cubic Ce6MgN8 (Fm-3m, No. 225)
functional: r²SCAN
unit cell volume: 948.6 Å³
number of formula units Z: 4

rhombohedral CdAlBiTe (R3m, No. 160)
functional: LDA
unit cell volume (hexagonal axes, Z = 3): 384.2 Å³
volume per atom: 32.01 Å³

HfTaPt2Si2 (Pmn21)
functional: GGA-PBEsol
unit cell volume (Z = 2): 183.6 Å³

tetragonal ordered AlP0.5As0.5 (I-42d, No. 122)
functional: r²SCAN
unit cell volume (16 atoms): 346.0 Å³
volume per atom: 21.63 Å³